According to r2SCAN shifted to the HSE06 gap, RuAg3F6 (P21/c) has a RI (long-wavelength limit) of 1.80, an electronic contribution to the dielectric constant of 3.24, an optical constant n at 589 nm of 1.87, a birefringence Δn at long wavelengths of 0.003, a double refraction for 589 nm light of 0.040 and a direct absorption edge (α = 1 μm⁻¹) of 2.50 eV.

According to r2SCAN+rVV10, TaTe3 (Cmcm) has a mean Bader basin volume V_Bader of Ta of 15.1 Å³ and a mean Bader basin volume V_Bader of Te of 30.8 Å³.

At the r²SCAN level, VMoP2 (Imm2) shows a closest V–P contact distance of 2.40 angstrom and a closest Mo–P contact distance of 2.44 angstrom.

At the r2SCAN+rVV10 level, ZrAgCsSe2S (P21/m) shows a computed E_g of 1.14 eV.

According to r2SCAN+U, SrCu4TiO17P4 (P4212) has an average spin moment per Cu atom including induced moments of 1 μ_B.

At the r²SCAN level, ZnCdMg2Se2S2 (C2) shows a mean bond length at the Se site for 4-fold coordination of 2.559 angstrom and a mean bond length at the S site for 4-fold coordination of 2.453 angstrom.

At the r2SCAN+U level, Mn3AcRa4O12 (R-3m) shows an O 2p electron count per atom (filled states) of 5.1 and an E_F-referenced center of mass of the occupied O 2p partial DOS of -1.93 eV.

According to r2SCAN+rVV10, a (110)-oriented GaScZnO4 surface (P4322) has a VBM depth below vacuum of 6.09 eV.

At the r²SCAN level, SrCs2P4O12 (I-4) shows a magnitude of e²qQ/h at the Sr site of 18.3 MHz, a highest nuclear quadrupole resonance frequency of strontium of 3.05 MHz, a zz component of the P electric-field-gradient tensor in its principal axis system of -8.34 ×10²¹ V/m² and an EFG asymmetry parameter η at the P site of 0.57.

At the HSE06 + SOC level, hole carriers in CuSi2P3 (Imm2) shows a Seebeck coefficient (1e+18 cm⁻³ doping, 600 K) of -6 μV/K, a Seebeck coefficient (1e+19 cm⁻³ doping, 600 K) of 239 μV/K, a Seebeck coefficient (1e+20 cm⁻³ doping, 600 K) of 186 μV/K and a Seebeck coefficient (1e+21 cm⁻³ doping, 600 K) of 40 μV/K.

At the PBEsol+U, on the structure from r2SCAN+U, of the electrons alone, at long wavelengths level, CoNiLiF6 (P42nm) shows an optical birefringence of 0.016 and a refractive index n of 1.746.

According to HSE, Ga incorporated on the Al site (Ga_Al) in a-O0.625Al0.25Si0.125 (remark: this method failed its lab check; a learned potential made the glass; HSE06 spreads holes too much in silica; the carrier often lies away from the defect) has a standard deviation of the (+1/0) charge transition level above the VBM across sites of 0.28 eV.

According to DFT-LDA, Au17Pt27ZrB6 (P3m1) has a total magnetic moment per atom of 0.00 μ_B/atom.

At the GGA-PBEsol level, GaAl3Ba2Se8 (Pm) shows a v_L (polycrystal) of 3.464 km s⁻¹, a transverse wave speed c_T in a polycrystalline solid of 1.966 km s⁻¹ and an elastic Debye temperature θ_D of 214.2 K.

At the r²SCAN level, Zn5Ag5La2 (Pmmm) shows an average Bader charge of La of 1.49 e, an average Bader charge of Ag of -0.51 e and an average Bader charge of Zn of -0.09 e.

According to r2SCAN+rVV10, AuBi2Se2 (P21/m) (remark: metallic, and in good metals electrons carry most of the heat) has a ratio of bulk modulus to shear modulus of 2.83, a longitudinal wave speed c_L of 2.50 km s⁻¹, a transverse sound velocity of 1.23 km s⁻¹, a mean sound speed of 1.38 km s⁻¹, a θ_D of 135 K and a minimum lattice thermal conductivity κ_min of 0.30 W/m·K.

At the r²SCAN level, Ba2N2F (C2/c) shows a u_rms(Ba) along a at 298 K of 0.106 angstrom, a root mean square displacement (RMSD) of Ba along the crystallographic b axis at 298 K of 0.110 angstrom, an rms thermal displacement of Ba atoms parallel to c at 298 K of 0.102 angstrom, a u_rms(N) along a at 298 K of 0.113 angstrom, a root mean square displacement (RMSD) of N along the crystallographic b axis at 298 K of 0.107 angstrom and an rms thermal displacement of N atoms parallel to c at 298 K of 0.102 angstrom.

According to r²SCAN, Rb3VO8C (Cm) (remark: signs depend on the cell's orientation) has a piezoelectric modulus e11 of 0.01 C/m², a piezoelectric modulus e12 of -0.12 C/m², a piezoelectric modulus e13 of 0.13 C/m², a piezoelectric modulus e15 of 0.12 C/m², a piezoelectric modulus e24 of -0.06 C/m² and a piezoelectric modulus e26 of -0.12 C/m².

At the r2SCAN + SOC level, CrInTe2 (P-3m1) shows a magnetic anisotropy constant K of 1.04 MJ/m³ and a MAE of 0.71 meV per magnetic atom.

According to HSE, C12H10MgO5S (C2/c) has a computed smallest direct gap of 4.28 eV and a computed energy gap including spin-orbit interaction of 4.18 eV.

According to r²SCAN, La4O (Pm-3m) (remark: without LO-TO splitting) has a highest optical phonon frequency at Γ of 247 cm-1.

According to r²SCAN, a (100)-oriented cubic Ni4N surface (top layer 2 Ni, then Ni2N) has a work function of 4.51 eV.

According to PBEsol + SOC, SnRhY (P-62m) has an ω_p (E ∥ a) of 2.6 eV and a c-axis plasma frequency of 4.1 eV.

According to GGA-PBEsol, SnAl (P-6m2) has an average DOS within approximately ±0.2 eV of the Fermi level of 0.535 states/eV per atom.